Simulation summary

Formula; Space group; Case; lab value; Theory; Remark; Result
SrPt; Cmcm; -; -; GGA-PBE; -; V/N 27 Å³ per atom
LiAsCl₆; R3̄; -; -; HSE06@PBE; -; calculated VBM–CBM gap 2.5 eV
Y₅Mg₃H₆; P4mm; -; -; r2SCAN meta-GGA; -; "maximum on-site magnetic moment 0.18 μ_B; magnetization 0.02 T; absolute DOS spin polarization at EF 7 %; FM stabilisation energy against the most favourable competing order 0.0 meV per magnetic atom"
C (carbon); -; two-dimensional crystal, under an in-plane biaxial strain of -1.2%; -; GGA-PBEsol; without LO-TO splitting; top zone-centre optical mode 1657 cm⁻¹
Mg8SnSi3; Pm-3m; -; -; GGA-PBEsol; -; "ρ_calc 2.484 g cm⁻³; average nearest-neighbor distance ⟨dNN⟩ 2.771 Å; length of lattice vector a 6.429 Å; mean interatomic distance between silicon and its 8 nearest neighbouring atoms 2.764 Å; mean interatomic distance between tin and its 8 nearest neighbouring atoms 2.844 Å"
Ba₄(O₂)Br₆; P6₃mc; -; -; r²SCAN+rVV10; -; V/N 31 Å³ per atom
KTlRuF6; I-4m2; -; -; r2SCAN meta-GGA; -; calculated direct band gap 0.76 eV
thortveitite-type indium digermanate; -; -; band gap 4.43 eV; TPSS; -; calculated VBM–CBM gap 2.2 eV